## Ti$_2$Co$_3$Ga (#164)
DFT (r2SCAN) results
states at the Fermi level per eV per atom of its element (Ti 3d): 0.39
states at the Fermi level per eV per atom of its element (Co 3d): 0.21
states at the Fermi level per eV per atom of its element (Ga 4s): 0.012
states at the Fermi level per eV per atom of its element (Ga 4p): 0.26

## CaNi$_2$O$_4$ (#63)
r2SCAN+U results
states at the Fermi level per eV per atom of its element (Ca 3d): 0.024
states at the Fermi level per eV per atom of its element (Ni 3d): 0.17
states at the Fermi level per eV per atom of its element (O 2p): 0.20